formula & symmetry & theory & lightness (L*) & redness (a*) & yellowness (b*) & CIELAB chroma C* \\
\hline
Ba8 Pd2 Pt1 Rh1 & Cmmm, #65 & r2SCAN & 69 & 7 & 5 & 9 \\
Ge4 Pd2 Y3 & C2/m, #12 & r2SCAN & 74 & 3 & 9 & 10 \\
Ba2 Ni1 O6 Re1 & Fm-3m, #225 & r²SCAN+U & 49 & -2 & -5 & 5 \\
Mo3 V3 W2 & Immm, #71 & r2SCAN & 81 & 1 & 0.00 & 1 \\
Ga2 Hf1 Zn2 Zr1 & P-3m1, #164 & r2SCAN & 75 & 2 & 4 & 4 \\
Sr3Mg2Au4Ga2 & P-3m1 & r2SCAN & 86 & -4 & -1 & 4 \\
In6 La1 Ni4 & I-42m, #121 & r2SCAN & 81 & 0.00 & 4 & 4 \\
Al5 Ba5 Bi1 & P-6m2, #187 & r2SCAN & 74 & 2 & -2 & 3 \\
C2 P1 Sn1 Zr4 & P-6m2, #187 & r2SCAN & 77 & -1 & 9 & 9 \\
Ba1 Ga2 Mg2 Sr2 & R-3m, #166 & r2SCAN & 77 & 2 & 2 & 3 \\
ordered Pd3Sn0.75Ge0.25 & P4/mmm, #123 & r2SCAN & 86 & 0.00 & 3 & 3 \\
Gd2Be2GeSi & P-6m2 & r2SCAN & 74 & -1 & 5 & 5 \\
Ag2CdGeTe2Se2 & Fmm2 & r²SCAN+rVV10 & 58 & 4 & -5 & 6 \\
Ir1 Ru2 W1 & Cmcm, #63 & r2SCAN & 82 & -1 & -1 & 2 \\
Bi2Sn2Te5 & P-3m1 & r²SCAN+rVV10 & 83 & 1 & -6 & 7 \\